Simulation summary

r2SCAN with HSE06 band edges predicts that the V_Y defect in CuGeS₇Y₃ (space group P6₃, No. 173) has a transition level above valence band (-2/-3) of 1.35 eV and a transition level below conduction band (-2/-3) of 1.51 eV.
HSE06 hybrid DFT gives the Pd_La defect in LaO₆PdSb (space group P312, No. 149) (remark: further charges may be stable) a transition level above valence band (-1/-2) of 3.15 eV and a transition level below conduction band (-1/-2) of 0.40 eV.
HSE06 hybrid DFT predicts that the V_O defect in MgNb₂O₆ (space group Pbcn, No. 60) (on the 8d position, fractional coordinates 0.08, 0.12, 0.59) (remark: further charges may be stable) has a transition level above valence band (-1/-2) of 4.64 eV and a transition level below conduction band (-1/-2) of 0.67 eV.
HSE06 hybrid DFT predicts that the V_O defect in Nb₂O₆Sn (space group C2/c, No. 15) (8f site at (0.07, 0.08, 0.59)) (remark: further charges may be stable) has a transition level above valence band (+2/+1) of 1.78 eV, a transition level below conduction band (+2/+1) of 0.72 eV, a transition level above valence band (+1/0) of 1.93 eV and a transition level below conduction band (+1/0) of 0.57 eV.
HSE06 hybrid DFT gives the V_W defect in 2H-S₂W a transition level above valence band (0/-1) of 0.25 eV, a transition level below conduction band (0/-1) of 1.26 eV, a transition level above valence band (-1/-2) of 0.81 eV and a transition level below conduction band (-1/-2) of 0.70 eV.
HSE06 hybrid DFT gives the N_O defect in CaO₂ (space group C2/c, No. 15) a transition level above valence band (+1/0) of 1.81 eV, a transition level below conduction band (+1/0) of 3.36 eV, a transition level above valence band (0/-1) of 2.99 eV and a transition level below conduction band (0/-1) of 2.18 eV.
DD-RSH-CAM gives the Li_Sr defect in BaO₂Se₂SrZn₂ (space group P3m1, No. 156) (remark: further charges may be stable) a transition level above valence band (0/-1) of 1.46 eV and a transition level below conduction band (0/-1) of 2.55 eV.
DD-RSH-CAM predicts that the F_S defect in CdCu₄S₈Sn₂Zn (space group P4̄2m, No. 111) (crystallographic site 4n, (x, y, z) = (0.26, 0.26, 0.14)) has a transition level above valence band (+1/-1) of 1.13 eV and a transition level below conduction band (+1/-1) of 0.40 eV.